DFT results

- Zr5Sn3C (#193): r²SCAN cell volume (Z = 2) 364.3 Å³, volume per atom 20.24 Å³
- BaCaZnIn (#216): r2SCAN+rVV10 cell volume 500.0 Å³, number of formula units Z 4
- Ca7Sb3O2 (I4/mmm): HSE cell volume (Z = 2) 585.1 Å³
- Y3AlN (#221): r2SCAN+rVV10 cell volume 107.7 Å³, number of atoms in the cell 5, volume per atom 21.54 Å³
- Ti2TaGe (#225): r²SCAN cell volume (Z = 4) 256.4 Å³
- LaCoRu2B2 (Cmmm): r²SCAN cell volume 154.3 Å³, number of atoms in the cell 12
- Dy2Ni2Sn (#71): r²SCAN cell volume (Z = 2) 195.7 Å³
- CaPd2As2P2 (#71): GGA-PBEsol cell volume (14 atoms) 285.6 Å³
- InNb3O9 (#11): r²SCAN cell volume (26 atoms) 313.0 Å³
- HgZn3Te4 (#8): GGA-PBEsol cell volume (16 atoms) 469.2 Å³
- Mn3HTe2Br (#17): HSE06+D3 cell volume 322.1 Å³, number of atoms in the cell 14
- SnC (tin carbide) (#115): LDA cell volume (Z = 4) 134.5 Å³, volume per atom 16.82 Å³
- MgWN2 (#187): r²SCAN cell volume (4 atoms) 39.40 Å³, volume per atom 9.850 Å³
- PbSnS2 (#26): rev-vdW-DF2 cell volume (Z = 2) 202.6 Å³
- Ni2Cu4Al9 (#164): EAM (force field) cell volume (Z = 1) 238.4 Å³
- SrMnO3 (strontium manganite) (#221): r²SCAN cell volume 54.55 Å³, number of atoms in the cell 5